Computed values

Cr2Si4O11 [P1] by r²SCAN+U → magnetization M 0.00 μB per atom
rhombohedral B3 H12 K1 Zn1 [R3, no. 146] by r²SCAN → magnetization M 0.00 μB per atom
CsBF4 [I4/mcm] by r²SCAN → magnetization M 0.00 μB per atom
Mn3GeO6 [R3] by PBE → magnetization M 0.00 μB per atom